First-principles data

| compound | space group | system | functional | phonon frequency below which 50% of the heat is carried [cm^-1] | phonon frequency below which 90% of the heat is carried [cm^-1] |
|---|---|---|---|---|---|
| stannite-type HgCu₂SiTe₄ | - | T = 300 K | r²SCAN+rVV10 | 21 | 78 |
| GaCaB₃O₇ | Cmme | T = 300 K | DFT-r2SCAN | 113 | 501 |
| MgCa₅S₆ | C2/m | T = 300 K | DFT-r2SCAN | 84 | 209 |
| GaSiTe | R-3m | T = 300 K | r²SCAN+rVV10 | 57 | 165 |
| Ba₃MnNb₂O₉ (barium manganese niobate) | P-3m1 | T = 300 K | r²SCAN+U | 69 | 264 |
| Lu2O2(O2) | C2/m | at 600 K | DFT-r2SCAN | 75 | 159 |
| EuI₂ (europium(II) iodide) | Pnma | T = 300 K | r²SCAN+rVV10 | 22 | 71 |
| Pd₃SrO₆ | Cmmm | T = 600 K | DFT-r2SCAN | 72 | 241 |